{"formula": "(110)-oriented EuTl₃ surface", "sg": "Pm3̄m, #221", "case": "top layer 2 Tl, then EuTl and, on the other side, top layer EuTl, then 2 Tl", "xc": "r²SCAN", "average surface energy [J m⁻²]": 0.65, "average of the principal surface stresses (mean of both faces, tension positive) [N/m]": 0.4}
{"formula": "(311)-oriented alpha-manganese monoselenide surface", "sg": "Fm3̄m, #225", "case": "top layer a half-occupied layer of Se, then Mn, from the bulk band edges", "xc": "HSE", "surface ionization potential [eV]": 5.63}
{"formula": "Ni2(m-dobdc) (C₈H₂Ni₂O₆)", "xc": "r2SCAN+rVV10 shifted to the HSE06 gap", "ordinary index no at 589 nm (E ⊥ c)": 1.48, "real part of the refractive index for E ∥ c at 589 nm": 1.51}
{"formula": "SbO(SO4)", "sg": "P-1", "case": "(001) surface, ending in half a plane of Sb over O, from the bulk band edges", "xc": "r²SCAN", "surface ionization potential [eV]": 6.86}
{"formula": "magnesium monoxide", "sg": "R3̄m, #166", "case": "temperature: 300 K", "xc": "r²SCAN", "100 × F_cubic/F_harmonic at classical thermal displacements": 13, "percentage share of four-phonon interactions in the scattering of heat-conducting phonons": 10, "coherence contribution to lattice thermal conductivity in percent": 6}
{"formula": "CsGdZnTe₂Se", "sg": "Cmcm, #63", "xc": "r2SCAN+rVV10", "electron mass parallel to the a-axis [mₑ]": 0.36, "electron effective mass along [001] [mₑ]": 0.77, "electron mass parallel to the b-axis [mₑ]": 3.4}
{"formula": "BaAgAmSe₃", "sg": "Cmcm, #63", "xc": "r2SCAN+rVV10", "formation energy per atom [eV/atom]": -1.65}
{"formula": "stibioclaudetite (SbAsO3)", "sg": "P21/c", "case": "Se on As's site, in the growth that favours it most", "xc": "r2SCAN+rVV10 with HSE06 band edges", "formation energy (charge +1, Fermi level at VBM) [eV]": 0.04, "formation energy (charge 0, Fermi level at VBM) [eV]": 3.06, "formation energy (charge -1, Fermi level at VBM) [eV]": 5.21, "formation energy (charge -2, Fermi level at VBM) [eV]": 8.76, "formation energy (charge -3, Fermi level at VBM) [eV]": 11.97}
{"formula": "PbMgCo₂F₈", "sg": "P2/m, #10", "xc": "r2SCAN+U", "magnetic moment [μB/atom]": 0.00}
{"formula": "Tl₂Cu₂SnS₄", "sg": "Ibam, #72", "xc": "r²SCAN", "frequency of the strongest IR mode [cm⁻¹]": 341, "band strength A of the most intense IR absorption [km/mol]": 453, "summed IR intensity ΣI_IR [km/mol]": 2685, "highest longitudinal-optic (LO) polar mode frequency [cm⁻¹]": 360}
{"formula": "UNiBi₂", "sg": "P4/nmm, #129", "xc": "AM05", "remark": "not the ground state", "magnetic moment [μB/atom]": 0.45}
{"formula": "WMoRuCu", "sg": "Pmm2, #25", "case": "under 7.5 GPa pressure", "xc": "GGA-PBEsol", "cell volume per atom [Å^3/atom]": 13.6}
{"formula": "Ca3PtSn5", "sg": "P-62m", "xc": "r²SCAN", "average Bader charge of Ca [e]": 1.38, "average Bader charge of Pt [e]": -1.38, "average Bader charge of Sn [e]": -0.55}
{"formula": "Ca3Co4Ga4", "sg": "I-43m", "xc": "r²SCAN", "largest sphere-integrated spin magnetisation [μB]": 1.37, "average spin splitting in the highest 1 eV of occupied states [eV]": 0.077, "avg. spin splitting (CBM to CBM + 1 eV) [eV]": 0.095, "ΔE (lowest non-altermagnetic order minus lowest altermagnetic order) [meV per magnetic atom]": 4.9}
{"formula": "Ca₂MgAg₅", "sg": "I4/mmm, #139", "xc": "r²SCAN", "bare conduction-electron plasma energy Ep [eV]": 5.84, "lowest unscreened intraband plasma energy over electric-field directions [eV]": 5.75, "position of the lowest plasmon resonance [eV]": 7.91, "plasmonic figure of merit −ε′/ε″ at 633 nm": 0.97, "solar-weighted absorptance of an optically thick sample [%]": 26, "daylight transmittance of a 10 nm film [%]": 36}
{"formula": "Pt2Co3Cu3", "sg": "C222", "xc": "GGA-PBEsol", "remark": "doubtful: the cell and its end members may not have kept one structure", "enthalpy of mixing ΔH_mix from the I4/mmm end members PtCu₃ and PtCo₃ [meV per atom]": 105.5}
{"formula": "Tl₄Pb₂Bi", "sg": "Immm, #71", "xc": "r²SCAN", "transport spin polarisation Pt (negative for minority spin) [%]": 0.00, "lowest Drude plasma frequency in any crystal direction [eV]": 6.12, "largest principal plasma frequency [eV]": 6.67, "ρλ product [10⁻¹⁶ Ω m²]": 12.9, "resistivity times electron mean free path along the axis where the product is smallest [10⁻¹⁶ Ω m²]": 11.1, "resistivity–mean free path product along the least favorable axis [10⁻¹⁶ Ω m²]": 14.3}
{"formula": "Li6Si2O7", "sg": "P-421m", "case": "holes", "xc": "HSE06 + spin-orbit coupling", "remark": "The holes are so heavy that they may hop rather than move in bands, which the calculation assumes", "highest power factor normalised by the relaxation time at room temperature [×10¹⁰ W/(m K² s)]": 11, "highest power factor normalised by the relaxation time at 600 K [×10¹⁰ W/(m K² s)]": 14, "highest power factor normalised by the relaxation time at 900 K [×10¹⁰ W/(m K² s)]": 14}
{"formula": "Gd-211", "sg": "Pnma, #62", "xc": "r2SCAN+U", "mean Bader atomic volume of barium [Å³]": 23.1, "mean Bader atomic volume of gadolinium [Å³]": 14.0, "mean Bader atomic volume of copper [Å³]": 9.9, "mean Bader atomic volume of oxygen [Å³]": 13.3}
{"formula": "NbP₂NCl₁₂", "sg": "C2/c, #15", "xc": "r2SCAN+rVV10", "n(Cl 3p) per atom summed over filled states": 5.2, "mean energy of the filled chlorine 3p states measured from the valence band edge [eV]": -2.11}
{"formula": "Na₄Ho₃YSe₈", "sg": "R3̄m, #166", "xc": "r2SCAN+rVV10 shifted to the HSE06 gap", "ordinary index no at 589 nm (E ⊥ c)": 2.57, "real part of the refractive index for E ∥ c at 589 nm": 2.40}
{"formula": "Ba₂OSe", "sg": "P4/nmm, #129", "xc": "r2SCAN+rVV10", "highest phonon frequency ω_max [cm⁻¹]": 457, "highest zone-center longitudinal optical phonon frequency [cm⁻¹]": 457}
{"formula": "L12 PuPb₃", "xc": "r2SCAN, with independent particles", "k_film(365 nm)": 3.15, "index of refraction of the film at 365 nm": 1.63}
{"formula": "Ca₂RhGa", "sg": "R3m, #160", "xc": "r2SCAN+rVV10", "bulk elastic modulus [GPa]": 34}
{"formula": "kesterite Ag₂ZnGeS₄", "sg": "I4̄, #82", "case": "point defect N_S, at the chemical potential limit most favorable to the defect", "xc": "r2SCAN with HSE06 band edges", "formation energy (charge +2, Fermi level at VBM) [eV]": 3.52, "formation energy (charge +1, Fermi level at VBM) [eV]": 3.71, "formation energy (charge 0, Fermi level at VBM) [eV]": 3.09, "formation energy (charge -1, Fermi level at VBM) [eV]": 3.85}
{"formula": "amorphous Ga₁₉Se₁₉Si₁₁Te₅₁", "xc": "r2SCAN with HSE06's shift", "remark": "a learned potential made the glass", "n (λ = 1550 nm)": 3.096}
{"formula": "Rh2O3(III)-type diindium trioxide", "case": "holes", "xc": "r2SCAN + spin-orbit coupling", "remark": "The holes are so heavy that they may hop rather than move in bands, which the calculation assumes", "Seebeck coefficient at room temperature and a carrier concentration of 1e+18 cm⁻³ [μV K⁻¹]": 834, "Seebeck coefficient at room temperature and a carrier concentration of 1e+19 cm⁻³ [μV K⁻¹]": 636, "Seebeck coefficient at room temperature and a carrier concentration of 1e+20 cm⁻³ [μV K⁻¹]": 438, "Seebeck coefficient at room temperature and a carrier concentration of 1e+21 cm⁻³ [μV K⁻¹]": 239}
{"formula": "dimercury difluoride", "sg": "I4/mmm, #139", "xc": "r²SCAN", "calculated min. direct gap [eV]": 2.970}
{"formula": "P63/mmc BN(0001) on P-1 Te3SeO8(001)", "xc": "r2SCAN+rVV10", "interface separation energy [J m⁻²]": 0.27, "closest atomic contact across the interface [Å]": 2.92, "potential step due to the interface dipole [eV]": -0.06}
{"formula": "NbRh₃/ZnTe(110) stack", "xc": "r2SCAN with HSE06 band edges", "remark": "this method failed its lab check", "electron barrier height [eV]": 1.40, "hole barrier height [eV]": 0.56}
{"formula": "(010)-oriented olivine-type magnesium thioaluminate surface", "case": "top layer a half-occupied layer of AlS₂, then MgAlS₂", "xc": "r²SCAN", "ESS − EV (filled surface states) [eV]": 0.74, "half the trace of the surface stress tensor (tensile positive) [N/m]": 0.3}
{"formula": "SmIr₂Si₂", "sg": "I4/mmm, #139", "case": "Y in dilute solid solution", "xc": "r²SCAN", "remark": "it replaces Sm; with a chemical potential of -2.93 eV for the replaced atom", "ΔH_sol (elemental solute reference) [eV]": -2.94}